Simulation summary

When TaV$_2$Ga (No. 123) is calculated with hybrid DFT (HSE06), the unit-cell volume (Z = 1) is 58.58 Å³ and the volume per atom is 14.65 Å³. When Mo$_2$InGaO$_6$ (No. 6) is calculated with DFT (r2SCAN), the conventional cell volume is 129.3 Å³, the number of formula units Z is 1 and the volume per atom is 12.93 Å³. When ordered Na$_3$OCl$_{0.5}$Br$_{0.5}$ (No. 65) is calculated with DFT (r2SCAN), the conventional cell volume is 363.8 Å³, the number of atoms in the cell is 20 and the volume per atom is 18.19 Å³. When pyrophanite (manganese titanate) is calculated with DFT-PBEsol, the unit cell volume (hexagonal axes) is 313.8 Å³, the number of atoms in the cell is 30 and the volume per atom is 10.46 Å³. When Y2LuHf3Ir6 (Immm) is calculated with r2SCAN+SOC, the conventional cell volume (Z = 2) is 439.7 Å³. When CuTeF$_6$ (No. 225) is calculated with optB88-vdW, the unit-cell volume is 558.6 Å³ and the number of formula units Z is 4. We ran PET-OMat-S (machine-learned potential) on Ir$_4$Ru$_5$ (No. 139) and found that its cell volume (18 atoms) is 254.2 Å³ and its volume per atom is 14.12 Å³. When ordered Sc$_{0.5}$Al$_{0.5}$N (No. 166) is calculated with DFT (r2SCAN), the unit-cell volume (hexagonal axes) is 117.6 Å³ and the number of atoms in the cell is 12. When B2 IrAl (Pm-3m) is calculated with RPBE, the unit cell volume is 27.82 Å³ and the number of atoms in the cell is 2. We ran PET-OMat-S (machine-learned potential) on HfV$_3$ (No. 225) and found that its unit cell volume is 248.9 Å³ and its number of atoms in the cell is 16. When BaKBiTe$_3$ (No. 11) is calculated with DFT (r2SCAN), the unit cell volume (Z = 2) is 478.7 Å³. When LiGeP (R3m) is calculated with DFT (LDA), the unit cell volume (hexagonal axes, Z = 3) is 163.3 Å³. When TaAu2 (Immm) is calculated with PET-OMat-S (machine-learned potential), the unit cell volume is 104.8 Å³ and the number of formula units Z is 2. We ran DFT (LDA) on RbBrCl$_2$ (No. 194) and found that its volume of the conventional unit cell is 330.5 Å³, its number of formula units Z is 2 and its volume per atom is 41.31 Å³. We ran PET-OMat-S (machine-learned potential) on AgLiH2O2 (Pm) and found that its cell volume V (Z = 1) is 67.67 Å³. We ran DFT-PBEsol on LaPtGe$_2$ (No. 63) and found that its unit-cell volume is 330.8 Å³ and its number of formula units Z is 4. When Ti$_5$ZnTl$_2$ (No. 139) is calculated with DFT-PBEsol, the conventional cell volume (Z = 2) is 279.6 Å³. We ran DFT-PBE on NaLa$_2$CoO$_6$ (No. 14) and found that its cell volume (20 atoms) is 255.6 Å³ and its volume per atom is 12.78 Å³. We ran r2SCAN+rVV10 on Tl$_4$Au$_6$S$_5$ (No. 157) and found that its unit cell volume is 383.4 Å³, its number of formula units Z is 1 and its volume per atom is 25.56 Å³. When NiGaSn (F-43m) is calculated with WC, the cell volume is 208.5 Å³ and the number of formula units Z is 4. When Ta$_2$Co (No. 140) is calculated with LAK, the unit cell volume (12 atoms) is 191.8 Å³. When Pd$_3$Ni (No. 139) is calculated with MEAM (force field), the unit cell volume is 111.8 Å³ and the number of formula units Z is 2. We ran DFT-PBEsol on Cu$_2$NCl (No. 5) and found that its unit cell volume (8 atoms) is 113.4 Å³ and its volume per atom is 14.17 Å³. When CeNiAl (No. 189) is calculated with DFT-PBE, the cell volume V (Z = 3) is 167.7 Å³. When ordered Al$_{0.5}$Ga$_{0.5}$Sb (No. 115) is calculated with DFT (LDA), the unit-cell volume (4 atoms) is 112.3 Å³. When Hf$_4$ZnBi$_2$ (No. 139) is calculated with r2SCAN+rVV10, the conventional cell volume is 335.0 Å³, the number of formula units Z is 2 and the volume per atom is 23.93 Å³. When Ta$_5$Mn$_3$ (No. 123) is calculated with DFT (r2SCAN), the volume of the conventional unit cell is 121.1 Å³, the number of formula units Z is 1 and the volume per atom is 15.14 Å³. We ran SevenNet-0 (machine-learned potential) on lithium niobate (No. 12) and found that its unit cell volume is 251.9 Å³ and its number of atoms in the cell is 20. When AuCoNi$_2$Sn$_4$ (No. 10) is calculated with DFT-PBE, the unit cell volume is 153.4 Å³ and the number of formula units Z is 1. When TiTaCr$_4$ (No. 216) is calculated with MS-PBEl, the volume of the conventional unit cell is 318.8 Å³ and the number of formula units Z is 4. We ran SevenNet-0 (machine-learned potential) on LiRuBr4 (I-4) and found that its cell volume V (Z = 2) is 370.2 Å³. We ran DFT-PBEsol on Zn$_3$InAlTe$_6$ (No. 146) and found that its unit-cell volume (hexagonal axes, Z = 3) is 997.2 Å³.